First-principles data

- Hg4Pd2PrTl3 [I-4m2, No. 119]: DFT-PBEsol full-QHA αV/3 at 300 K (PBEsol) 22.0 10⁻⁶/K, fraction of the positive expansion contribution compensated by NTE modes (mode Grüneisen parameter γi < 0) at 300 K, calculated with PBEsol 1 %
- CGe3Si3Sn [R3m, No. 160], neutral point defect Cu_i, 32-atom supercell, referenced to the pure elements: SevenNet-0 (machine-learned potential) ΔEf 1.41 eV
- GeHfPt [Pnma, No. 62]: DFT-r2SCAN density ρ 14.71 g/cc, decomposition energy (negative if stable) 108 meV/atom, cohesive energy per atom 6.27 eV/atom, Fermi-level density of states 0.05 per eV per atom
- AsLa2P [P4/mmm, No. 123]: DFT-PBEsol modulus of rigidity (Hill average) 43.87 GPa, VRH-averaged elastic modulus E 110.0 GPa, max. Γ phonon freq. (computed cell) 196.1 1/cm, excess enthalpy over a mechanical mixture of Fm-3m LaP and Fm-3m LaAs 7.611 meV/atom, Poisson's ratio from the Hill-averaged bulk and shear moduli 0.253, polycrystalline longitudinal elastic wave velocity vl 4.796 km/s